In2 P2 Sr1 (P6₃/mmc, no. 194) / HSEsol / total magnetic moment per formula unit: 0.00 μB
Ca2 Li1 Rh3 (R-3m, no. 166) / DFT (r2SCAN) / magnetic moment: 1.12 μB/formula unit
YCuSn (P63/mmc) / r2SCAN+rVV10 / net moment: 0.00 μB/formula unit
Fe4 Mn2 O9 (C2/c, no. 15) / r2SCAN+U / net moment: 0.00 μB per formula unit
O6 Re1 Y2 (P4₂/mnm, no. 136) / DFT (r2SCAN) / total magnetic moment: 1.00 μB per formula unit
Co2 Nb1 Ru1 (P4/mmm, no. 123) / DFT (r2SCAN) / magnetic moment: 0.00 μB per formula unit
Be1 Cu2 S4 Sn1 (I-42m, no. 121) / DFT (r2SCAN) / magnetic moment: 0.00 μB per formula unit
TlTiO(AsO4) (Pna21) / r2SCAN+U / total spin moment: 0.00 μB per formula unit
perovskite CaMnO₃ (Pnma, no. 62) / PBE+U (remark: not the ground state) / magnetic moment: 3.0 μB per formula unit
Mo3 Ni3 P2 Si1 (P-62m, no. 189) / DFT (r2SCAN) / net magnetic moment: 0.00 μB per formula unit
Al1 As3 Pt7 Sr2 (I-4m2, no. 119) / DFT (r2SCAN) / magnetic moment: 0.00 μB/formula unit
As1 Rh1 Th1 (F-43m, no. 216) / r2SCAN+rVV10 / magnetic moment: 0.00 μB per formula unit
Cu6 Fe1 Zn12 (R-3, no. 148) / DFT (r2SCAN) / magnetic moment per formula unit: 0.00 μB
stannite Cu2MnSnS4 (I-42m) / DFT (r2SCAN) (remark: other calculations of this phase find no net moment) / total spin moment per formula unit: 4.98 μB
Bi1 Mn1 O1 (R-3m, no. 166) / GAM (remark: another spin order may be lower) / total magnetic moment: 4.29 μB per formula unit
As2 Ca1 In2 (P6₃/mmc, no. 194) / DFT (r2SCAN) / net magnetic moment: 0.00 μB per formula unit
As1 O6 Sb1 V2 (R3, no. 146) / DFT (r2SCAN) / net magnetic moment per formula unit: 0.00 μB
Sr2FeO3 (Immm) / DFT (r2SCAN) (remark: other calculations of this phase find no net moment) / total spin moment: 4.00 μB per formula unit
F7 Pu2 Rb2 (Cmmm, no. 65) / r2SCAN+U / magnetic moment: 10.99 μB per formula unit
Mn2GeTaSe6 (P3) / r2SCAN+rVV10 (remark: the magnetic order is undecided) / total magnetic moment: 4.52 μB per formula unit
Cu2 Fe1 Ge1 Se4 (Pmn2₁, no. 31) / mBEEF (remark: not the ground state) / net magnetic moment per formula unit: 3.99 μB
cubic Rb2GeF6 (Fm-3m) / DFT (r2SCAN) / net magnetic moment per formula unit: 0.00 μB
Cu2 Fe1 S4 Si1 (I-42m, no. 121) / DFT (r2SCAN) / net magnetic moment: 0.00 μB per formula unit
Fe2 Ra1 Se4 (I4/m, no. 87) / r2SCAN+rVV10 / magnetic moment: 0.00 μB/formula unit